Calculated properties

Formula & Space group & Theory & avg. imaginary dielectric constant from band-to-band transitions (800–2500 nm) & Volume-normalized absorption cross-section of a small spherical particle in water, averaged over λ = 700–1350 nm [μm² per μm³] & Volume-normalized absorption cross-section of a small spherical particle in water, averaged over λ = 400–700 nm [μm² per μm³] \\
\hline
CaHfRh2 & Fm-3m, no. 225 & r2SCAN meta-GGA & 33.7 & 6.1 & 23.5 \\
SrPd2Cd2 & I4/mmm & r2SCAN meta-GGA & 34.5 & 4.9 & 26.8 \\
LiMg2Ru & Fm-3m, no. 225 & r2SCAN meta-GGA & 41.3 & 6.0 & 18.8 \\
Rh5CdZnIn37 & P1, no. 1 & r2SCAN meta-GGA & 83.1 & 2.5 & 10.1 \\
CaBe2Ge2-type SrPd2Sb2 & - & r2SCAN meta-GGA & 34.9 & 5.9 & 30.3 \\
B2 LuIr & Pm-3m, no. 221 & r2SCAN meta-GGA & 57.2 & 3.7 & 28.6 \\
KZrO2 & R-3m, no. 166 & r2SCAN meta-GGA & 0.5 & 18.3 & 28.7 \\